Computed values

Formula  Symmetry  System  Method  Remark  Result
Zn2Co3IrS8  P-43m  -  r2SCAN meta-GGA  -  volume 16 Å³ per atom
Ba2SnSb2  Cmc21, no. 36  -  r²SCAN+rVV10  -  rms displacement along one axis at 298 K (Ba) 0.125 Å; rms displacement along one axis at 298 K (Sn) 0.122 Å; rms displacement along one axis at 298 K (Sb) 0.122 Å
YZr4O9  P1  at 10 GPa  r2SCAN meta-GGA  -  lowest optical phonon at the zone centre (negative if imaginary) 117.1 cm⁻¹
Sr2CoMoO6  C2/m, no. 12  Mo 3d core-level photoemission, reference: molybdenum, in space group 229  r2SCAN meta-GGA  -  binding energy from the valence band top 231.17 eV; binding energy shift 3.27 eV; initial state part of the shift 2.45 eV; screening part of the shift 0.82 eV
Y4Te2SeS4  C2/m  electrons  HSE06 + SOC  -  Seebeck coefficient at 900 K (doping 1e+18 per cm³) -725 μV/K; Seebeck coefficient at 900 K (doping 1e+19 per cm³) -527 μV/K; Seebeck coefficient at 900 K (doping 1e+20 per cm³) -329 μV/K; Seebeck coefficient at 900 K (doping 1e+21 per cm³) -129 μV/K
CaZn6Ge2  P4/mmm  -  r2SCAN meta-GGA  -  absorption of a small sphere in water (400 to 700 nm) 8.5 μm²/μm³; absorption of a small sphere in water (700 to 1350 nm) 4.8 μm²/μm³
VW6O12  R3  temperature: 300, grain: 50  Boltzmann equation in r²SCAN  without scattering by spins  mean lattice thermal conductivity at 300 K by the Boltzmann equation in r2SCAN 14.19 W/(m K); lattice thermal conductivity in its worst direction at 300 K by the Boltzmann equation in r2SCAN 11.13 W/(m K); ratio of the best direction's lattice thermal conductivity to the worst's at 300 K by the Boltzmann equation in r2SCAN 1.82; mean lattice thermal conductivity in grains of 50 nm at 300 K by the Boltzmann equation in r2SCAN 3.59 W/(m K)
Si (elemental silicon)  Fd-3m, no. 227  interstitial Ga (Ga_i) diffusion, diamond-cubic, q = +1  r2SCAN meta-GGA  -  migration barrier (in all three dimensions) 1.33 eV
CuGeO3  C2/m  at 300 K  r²SCAN+rVV10  -  frequency below which heat is carried in 100 nm grains (50%) 106 cm-1; frequency below which heat is carried in 100 nm grains (90%) 250 cm-1
Ag2TiO3 (silver metatitanate)  C2/c, no. 15  -  HSE06 hybrid DFT  -  calculated band gap 2.6 eV
CaBi3Ge3Sb5O24  P3, no. 143  -  r2SCAN meta-GGA  -  volume 13 Å³ per atom
LiSr2CoN2  P42/mnm, no. 136  -  r2SCAN meta-GGA  -  Curie temperature 71 K; mean field temperature 95 K; Curie Weiss temperature 95 K; magnon bandwidth 40 meV; spin wave stiffness 97 meV Å²; exchange stiffness 0.73 pJ/m
Ca5Au2Cd  I4/mcm, no. 140  -  r2SCAN meta-GGA  -  plasma frequency 3.15 eV; rms Fermi velocity 4.10 ×10⁵ m/s; resistivity times mean free path 21.5 ×10⁻¹⁶ Ω m²; lowest plasma frequency 2.92 eV; highest plasma frequency 3.26 eV; resistivity times mean free path along best axis 20.3 ×10⁻¹⁶ Ω m²
Au3AlGa2Se6  C2/m, no. 12  -  DFT (PBEsol)  -  bulk modulus 64 GPa
Mg2Pd4BiSb  R-3m  -  r2SCAN meta-GGA  -  states at the Fermi level per eV per atom of its element (Pd 4d) 0.20; states at the Fermi level per eV per atom of its element (Bi 6s) 0.061; states at the Fermi level per eV per atom of its element (Bi 6p) 0.51; states at the Fermi level per eV per atom of its element (Sb 5s) 0.095; states at the Fermi level per eV per atom of its element (Sb 5p) 0.46
Ni2In-type calcium difluoride  -  mobile electrons  r²SCAN + SOC  -  Seebeck coefficient at 300 K (doping 1e+18 per cm³) -444 μV/K; Seebeck coefficient at 300 K (doping 1e+19 per cm³) -250 μV/K; Seebeck coefficient at 300 K (doping 1e+20 per cm³) -91 μV/K; Seebeck coefficient at 300 K (doping 1e+21 per cm³) -22 μV/K